{"compound": "NiLa3", "space_group": "#62", "method": "optB88-vdW", "total spin moment per formula unit [μB]": 0.00}
{"compound": "TiNiSi-type NiMnSi", "method": "r²SCAN", "magnetic moment per formula unit [μB]": 3.04}
{"compound": "Cu2PtFe", "space_group": "#99", "method": "HSE06", "remark": "another spin order may be lower", "magnetic moment per formula unit [μB]": 3.42}
{"compound": "Ru2MgO5", "space_group": "#8", "method": "r²SCAN", "total magnetic moment [μB per formula unit]": 0.00}
{"compound": "VMn2Ba2F12", "space_group": "#2", "method": "r²SCAN", "remark": "another spin order may be lower", "net moment [μB/formula unit]": 11.00}
{"compound": "NiAu", "space_group": "C2/m", "method": "LDA", "net magnetic moment [μB per formula unit]": 0.30}
{"compound": "indium orthovanadate-V", "method": "r2SCAN+rVV10", "net moment per formula unit [μB]": 0.00}
{"compound": "RbLa2AsS2", "space_group": "P-3m1", "method": "r2SCAN+rVV10", "total magnetic moment per formula unit [μB]": 0.00}
{"compound": "VZrHfS6", "space_group": "#146", "method": "rVV10", "remark": "another spin order may be lower", "magnetic moment [μB per formula unit]": 1.00}
{"compound": "Pb3CaSe4", "space_group": "#221", "method": "r2SCAN+rVV10", "magnetic moment [μB/formula unit]": 0.00}
{"compound": "SrGeO4H2", "space_group": "I-42d", "method": "r²SCAN", "total spin moment per formula unit [μB]": 0.00}
{"compound": "Fe4LaBaO7", "space_group": "#82", "method": "TASK", "remark": "another spin order may be lower", "net magnetic moment [μB per formula unit]": 17.00}
{"compound": "B2 AgSc", "space_group": "#221", "method": "r2SCAN+rVV10", "total spin moment [μB/formula unit]": 0.00}
{"compound": "HoAsO4", "space_group": "I41/amd", "method": "r2SCAN+rVV10", "remark": "4f moments left out", "magnetic moment per formula unit [μB]": 0.00}
{"compound": "Mn2BaO3", "space_group": "#71", "method": "r2SCAN+rVV10", "magnetic moment [μB/formula unit]": 0.00}
{"compound": "ScB (scandium monoboride)", "space_group": "#221", "method": "r²SCAN", "total magnetic moment [μB per formula unit]": 0.00}
{"compound": "BiNbO4 (bismuth orthoniobate)", "space_group": "#198", "method": "r²SCAN", "total spin moment [μB per formula unit]": 0.00}
{"compound": "normal spinel ZFO", "method": "HSE06", "total magnetic moment [μB/formula unit]": 10.00}
{"compound": "Ni2Th", "space_group": "#129", "method": "PBE", "total magnetic moment per formula unit [μB]": 0.00}
{"compound": "Co3Ce2Si", "space_group": "#166", "method": "PBE", "total spin moment [μB per formula unit]": 0.00}
{"compound": "RhNi2Pt2", "space_group": "C2/m", "method": "r²SCAN", "remark": "another spin order may be lower", "magnetic moment [μB/formula unit]": 3.39}
{"compound": "VF4 (vanadium(IV) fluoride)", "space_group": "#14", "method": "r2SCAN+U+rVV10", "total spin moment per formula unit [μB]": 0.00}
{"compound": "SnZn3Rh4", "space_group": "#123", "method": "r²SCAN", "net magnetic moment [μB/formula unit]": 0.00}
{"compound": "UPO", "space_group": "#129", "method": "AM05+U+SOC", "remark": "another spin order may be lower", "magnetic moment [μB/formula unit]": 1.70}